First-principles data

We ran r2SCAN meta-GGA on AlSc₃O [Cmmm] and found that its colour CIELAB (L*) is 77, its colour CIELAB (a*) is 0.00, its colour CIELAB (b*) is 0.00 and its colour CIELAB (C*) is 0.00. When SrLaPt2Ge4 [Amm2] is calculated with r2SCAN meta-GGA, the colour CIELAB (L*) is 73, the colour CIELAB (a*) is 1, the colour CIELAB (b*) is 0.00 and the colour CIELAB (C*) is 1. We ran r2SCAN meta-GGA on Ta4NiSi [I422] and found that its colour CIELAB (L*) is 75, its colour CIELAB (a*) is 2, its colour CIELAB (b*) is -1 and its colour CIELAB (C*) is 2. When Ga₂AgPd₂ [P4/mbm] is calculated with r2SCAN meta-GGA, the colour CIELAB (L*) is 76, the colour CIELAB (a*) is -1, the colour CIELAB (b*) is -2 and the colour CIELAB (C*) is 3. When Ti5CoZn4 [P4/mmm] is calculated with r2SCAN meta-GGA, the colour CIELAB (L*) is 76, the colour CIELAB (a*) is 1, the colour CIELAB (b*) is 1 and the colour CIELAB (C*) is 1. We ran r2SCAN meta-GGA on AlNiLu [P6̄2m] and found that its colour CIELAB (L*) is 78, its colour CIELAB (a*) is -4, its colour CIELAB (b*) is -1 and its colour CIELAB (C*) is 4. When LiLa2Ni4Si3 [P-4m2] is calculated with r2SCAN meta-GGA, the colour CIELAB (L*) is 76, the colour CIELAB (a*) is 5, the colour CIELAB (b*) is 6 and the colour CIELAB (C*) is 8. We ran r2SCAN meta-GGA on PtNiFe₂ [Pmmm] and found that its colour CIELAB (L*) is 83, its colour CIELAB (a*) is -2, its colour CIELAB (b*) is 3 and its colour CIELAB (C*) is 4. When Ag3In4 [P6/mmm] is calculated with r2SCAN meta-GGA, the colour CIELAB (L*) is 93, the colour CIELAB (a*) is 1, the colour CIELAB (b*) is 0.00 and the colour CIELAB (C*) is 1. When NbPt3 [Pmmn] is calculated with r2SCAN meta-GGA, the colour CIELAB (L*) is 80, the colour CIELAB (a*) is -1, the colour CIELAB (b*) is -2 and the colour CIELAB (C*) is 2. When InPt₅Pd₂ [Pbam] is calculated with r2SCAN meta-GGA, the colour CIELAB (L*) is 86, the colour CIELAB (a*) is 0.00, the colour CIELAB (b*) is 4 and the colour CIELAB (C*) is 4. We ran r2SCAN meta-GGA on Sc2Cu [Cmcm] and found that its colour CIELAB (L*) is 76, its colour CIELAB (a*) is -3, its colour CIELAB (b*) is 7 and its colour CIELAB (C*) is 7. When Ga₁₂PdLu₄ [Im3̄m] is calculated with r2SCAN meta-GGA, the colour CIELAB (L*) is 83, the colour CIELAB (a*) is 1, the colour CIELAB (b*) is -2 and the colour CIELAB (C*) is 2. We ran r2SCAN meta-GGA on OsNi₃La₂Si₄ [P4̄m2] and found that its colour CIELAB (L*) is 76, its colour CIELAB (a*) is -2, its colour CIELAB (b*) is 2 and its colour CIELAB (C*) is 3. When Mg₅Ge₂Bi₂ [Cmce] is calculated with r2SCAN meta-GGA, the colour CIELAB (L*) is 80, the colour CIELAB (a*) is -1, the colour CIELAB (b*) is 0.00 and the colour CIELAB (C*) is 1. When Pd5Bi4 [C2/m] is calculated with r2SCAN meta-GGA, the colour CIELAB (L*) is 83, the colour CIELAB (a*) is -1, the colour CIELAB (b*) is 3 and the colour CIELAB (C*) is 3. When HoMo3B7 [Pnma] is calculated with r2SCAN meta-GGA, the colour CIELAB (L*) is 77, the colour CIELAB (a*) is 1, the colour CIELAB (b*) is 1 and the colour CIELAB (C*) is 2. We ran r2SCAN meta-GGA on DyNiSb2 [P4/nmm] and found that its colour CIELAB (L*) is 72, its colour CIELAB (a*) is 6, its colour CIELAB (b*) is -9 and its colour CIELAB (C*) is 11. When AlZnScLa [F4̄3m] is calculated with r2SCAN meta-GGA, the colour CIELAB (L*) is 79, the colour CIELAB (a*) is 4, the colour CIELAB (b*) is -2 and the colour CIELAB (C*) is 5. When LaBi2Sb [P4/mmm] is calculated with r2SCAN+rVV10, the colour CIELAB (L*) is 86, the colour CIELAB (a*) is 1, the colour CIELAB (b*) is 4 and the colour CIELAB (C*) is 4. We ran r2SCAN meta-GGA on LaZn2Sn2 [I4/mmm] and found that its colour CIELAB (L*) is 83, its colour CIELAB (a*) is 1, its colour CIELAB (b*) is 3 and its colour CIELAB (C*) is 3. We ran r2SCAN meta-GGA on AlGaHf₄C₂ [P6̄m2] and found that its colour CIELAB (L*) is 74, its colour CIELAB (a*) is 2, its colour CIELAB (b*) is 5 and its colour CIELAB (C*) is 5. When Ir₄RhNi [P4/mmm] is calculated with r2SCAN meta-GGA, the colour CIELAB (L*) is 90, the colour CIELAB (a*) is 0.00, the colour CIELAB (b*) is 2 and the colour CIELAB (C*) is 2. We ran r2SCAN meta-GGA on Zr4InPN2 [P-6m2] and found that its colour CIELAB (L*) is 77, its colour CIELAB (a*) is 1, its colour CIELAB (b*) is 0.00 and its colour CIELAB (C*) is 1.